Calculated properties

At the r2SCAN level, SrRhCuIn [R3m, #160] shows a modulus of the indium nuclear quadrupole coupling e²Qq/h of 420 MHz and a highest ν_NQR(In) of 70.0 MHz. At the r2SCAN+U+rVV10 level, RbKMnCl6 [P312, #149] shows a modulus of the potassium nuclear quadrupole coupling e²Qq/h of 2.82 MHz, a highest ν_NQR(K) of 1.41 MHz, a manganese electric field gradient (V_zz) of -0.192 ×10²¹ V/m², an asymmetry parameter of the electric field gradient at Mn of 0.00, a modulus of the manganese nuclear quadrupole coupling e²Qq/h of 1.53 MHz and a highest ν_NQR(Mn) of 0.460 MHz. At the r2SCAN level, Sc3Hf3TiN8 [R-3m] shows a modulus of the hafnium nuclear quadrupole coupling e²Qq/h of 671 MHz, a highest ν_NQR(Hf) of 141 MHz, a titanium electric field gradient (V_zz) of 0.05 ×10²¹ V/m², an asymmetry parameter of the electric field gradient at Ti of 0.00, a modulus of the titanium nuclear quadrupole coupling e²Qq/h of 0.273 MHz and a highest ν_NQR(Ti) of 0.058 MHz. According to r2SCAN, BaSr2RuO6 [P2_1/c, #14] has a modulus of the strontium nuclear quadrupole coupling e²Qq/h of 44.2 MHz, a highest ν_NQR(Sr) of 6.87 MHz, a ruthenium electric field gradient (V_zz) of -11.7 ×10²¹ V/m², an asymmetry parameter of the electric field gradient at Ru of 0.16, a modulus of the ruthenium nuclear quadrupole coupling e²Qq/h of 130 MHz and a highest ν_NQR(Ru) of 38.7 MHz. At the r2SCAN+U level, KBa2CoO4 [I4/mmm, #139] shows a modulus of the barium nuclear quadrupole coupling e²Qq/h of 23.2 MHz, a highest ν_NQR(Ba) of 11.6 MHz, a cobalt electric field gradient (V_zz) of 18.5 ×10²¹ V/m², an asymmetry parameter of the electric field gradient at Co of 0.00, a modulus of the cobalt nuclear quadrupole coupling e²Qq/h of 187 MHz and a highest ν_NQR(Co) of 40.2 MHz. According to r2SCAN, Hf2AsP [P6_3/mmc, #194] has a modulus of the arsenic nuclear quadrupole coupling e²Qq/h of 2.32 MHz, a highest ν_NQR(As) of 1.16 MHz, a phosphorus electric field gradient (V_zz) of 0.75 ×10²¹ V/m² and an asymmetry parameter of the electric field gradient at P of 0.00. At the r2SCAN level, Sr2MgAu4Si3 [P-4m2] shows a modulus of the magnesium nuclear quadrupole coupling e²Qq/h of 2.26 MHz and a highest ν_NQR(Mg) of 0.679 MHz. At the r2SCAN level, Sc2TiNbN4 [P2/m, #10] shows a modulus of the niobium nuclear quadrupole coupling e²Qq/h of 14.6 MHz and a highest ν_NQR(Nb) of 2.27 MHz. At the r2SCAN level, La3Ni2RhSn3 [P-62m, #189] shows a modulus of the nickel nuclear quadrupole coupling e²Qq/h of 37.9 MHz, a highest ν_NQR(Ni) of 18.9 MHz, a rhodium electric field gradient (V_zz) of 3.35 ×10²¹ V/m², an asymmetry parameter of the electric field gradient at Rh of 0.00, a tin electric field gradient (V_zz) of 9.49 ×10²¹ V/m² and an asymmetry parameter of the electric field gradient at Sn of 0.80. At the r2SCAN level, Y4RuZn [C2/c, #15] shows a modulus of the zinc nuclear quadrupole coupling e²Qq/h of 8.29 MHz and a highest ν_NQR(Zn) of 2.42 MHz. At the r2SCAN level, Mg5PdAu2In2 [P4/mbm, #127] shows a modulus of the indium nuclear quadrupole coupling e²Qq/h of 106 MHz and a highest ν_NQR(In) of 16.9 MHz. At the r2SCAN+rVV10 level, Sr2Pd4Bi3Sb [P-4m2, #115] shows a modulus of the antimony nuclear quadrupole coupling e²Qq/h of 182 MHz and a highest ν_NQR(Sb) of 54.7 MHz. At the r2SCAN+rVV10 level, TlAg2RuCl8 [P2/m, #10] shows a modulus of the ruthenium nuclear quadrupole coupling e²Qq/h of 170 MHz and a highest ν_NQR(Ru) of 47.2 MHz. According to r2SCAN, SrIn2(P2O7)2 [C2/c, #15] has a modulus of the indium nuclear quadrupole coupling e²Qq/h of 70.5 MHz and a highest ν_NQR(In) of 11.7 MHz. At the r2SCAN level, BaInSn3 [Cmcm] shows a modulus of the indium nuclear quadrupole coupling e²Qq/h of 65.8 MHz and a highest ν_NQR(In) of 11.0 MHz. According to r2SCAN, Pd7Cu2Zn2 [C2/m] has a modulus of the zinc nuclear quadrupole coupling e²Qq/h of 4.64 MHz and a highest ν_NQR(Zn) of 1.33 MHz. At the r2SCAN level, HfZrCoAs [P2_1/m, #11] shows a modulus of the zirconium nuclear quadrupole coupling e²Qq/h of 11.1 MHz, a highest ν_NQR(Zr) of 3.12 MHz, a cobalt electric field gradient (V_zz) of 2.62 ×10²¹ V/m², an asymmetry parameter of the electric field gradient at Co of 0.95, a modulus of the cobalt nuclear quadrupole coupling e²Qq/h of 26.6 MHz and a highest ν_NQR(Co) of 5.15 MHz. At the r2SCAN level, SrCaMg2Ag4 [R-3m, #166] shows a modulus of the calcium nuclear quadrupole coupling e²Qq/h of 1.57 MHz, a highest ν_NQR(Ca) of 0.337 MHz, a magnesium electric field gradient (V_zz) of 2.14 ×10²¹ V/m², an asymmetry parameter of the electric field gradient at Mg of 0.00, a modulus of the magnesium nuclear quadrupole coupling e²Qq/h of 10.3 MHz and a highest ν_NQR(Mg) of 3.09 MHz. According to r2SCAN, RbNaZn2P2 [P-3m1] has a modulus of the sodium nuclear quadrupole coupling e²Qq/h of 0.398 MHz, a highest ν_NQR(Na) of 0.199 MHz, a zinc electric field gradient (V_zz) of 14.2 ×10²¹ V/m², an asymmetry parameter of the electric field gradient at Zn of 0.00, a modulus of the zinc nuclear quadrupole coupling e²Qq/h of 41.9 MHz and a highest ν_NQR(Zn) of 12.6 MHz. At the r2SCAN+rVV10 level, Ba2Cu2SbP [P-6m2, #187] shows a modulus of the antimony nuclear quadrupole coupling e²Qq/h of 52.7 MHz, a highest ν_NQR(Sb) of 15.8 MHz, a phosphorus electric field gradient (V_zz) of -4.87 ×10²¹ V/m² and an asymmetry parameter of the electric field gradient at P of 0.00. According to r2SCAN, ZrRhZn [P-62m] has a modulus of the zinc nuclear quadrupole coupling e²Qq/h of 7.47 MHz and a highest ν_NQR(Zn) of 2.24 MHz. According to r2SCAN, Sc2Pd5Zn [Pbam, #55] has a modulus of the zinc nuclear quadrupole coupling e²Qq/h of 7.44 MHz and a highest ν_NQR(Zn) of 2.23 MHz. According to r2SCAN, Mg2CoIr5B2 [P4/mbm] has a modulus of the cobalt nuclear quadrupole coupling e²Qq/h of 13.0 MHz, a highest ν_NQR(Co) of 2.80 MHz, a boron electric field gradient (V_zz) of 0.39 ×10²¹ V/m², a modulus of the boron nuclear quadrupole coupling e²Qq/h of 0.386 MHz and a highest ν_NQR(B) of 0.193 MHz. At the r2SCAN+rVV10 level, C18H11BF5NO [P-1, #2] shows a modulus of the oxygen nuclear quadrupole coupling e²Qq/h of 8.54 MHz, a highest ν_NQR(O) of 2.56 MHz, a nitrogen electric field gradient (V_zz) of 4.04 ×10²¹ V/m², an asymmetry parameter of the electric field gradient at N of 0.16, a modulus of the nitrogen nuclear quadrupole coupling e²Qq/h of 1.99 MHz and a highest ν_NQR(N) of 1.57 MHz. According to r2SCAN+rVV10, Bi2CuInSe5 [Cmc2_1, #36] has a modulus of the indium nuclear quadrupole coupling e²Qq/h of 177 MHz and a highest ν_NQR(In) of 29.4 MHz. According to r2SCAN+rVV10, C18H18O2S2 [P21/c] has a modulus of the sulfur nuclear quadrupole coupling e²Qq/h of 29.8 MHz and a highest ν_NQR(S) of 17.1 MHz. According to r2SCAN, La2MnGa10 [I4/mmm, #139] has a modulus of the manganese nuclear quadrupole coupling e²Qq/h of 32.7 MHz and a highest ν_NQR(Mn) of 9.82 MHz. According to r2SCAN, YFeCoP2 [I-4m2, #119] has a modulus of the cobalt nuclear quadrupole coupling e²Qq/h of 15.7 MHz, a highest ν_NQR(Co) of 3.36 MHz, a phosphorus electric field gradient (V_zz) of 5.75 ×10²¹ V/m² and an asymmetry parameter of the electric field gradient at P of 0.05. At the r2SCAN level, CaMnCuGe2 [I-4m2, #119] shows a modulus of the manganese nuclear quadrupole coupling e²Qq/h of 5.68 MHz, a highest ν_NQR(Mn) of 1.70 MHz, a copper electric field gradient (V_zz) of 0.32 ×10²¹ V/m², an asymmetry parameter of the electric field gradient at Cu of 0.00, a modulus of the copper nuclear quadrupole coupling e²Qq/h of 1.71 MHz and a highest ν_NQR(Cu) of 0.855 MHz. According to r2SCAN, YAgO [Cmce] has a modulus of the oxygen nuclear quadrupole coupling e²Qq/h of 0.632 MHz and a highest ν_NQR(O) of 0.190 MHz. At the r2SCAN level, RbAlTi2O6 [C2/c] shows a modulus of the aluminum nuclear quadrupole coupling e²Qq/h of 3.07 MHz, a highest ν_NQR(Al) of 0.897 MHz, a titanium electric field gradient (V_zz) of 2.66 ×10²¹ V/m², an asymmetry parameter of the electric field gradient at Ti of 0.83, a modulus of the titanium nuclear quadrupole coupling e²Qq/h of 15.9 MHz and a highest ν_NQR(Ti) of 3.16 MHz. At the r2SCAN level, TaNiZn [P-62m, #189] shows a modulus of the zinc nuclear quadrupole coupling e²Qq/h of 8.05 MHz and a highest ν_NQR(Zn) of 2.26 MHz.